[DFT (r2SCAN)] a-W-Ni-P-B (25 at.% Ni, 25 at.% P and 17 at.% B, balance W) (remark: a learned potential made the glass): density = 11.2 g/cm³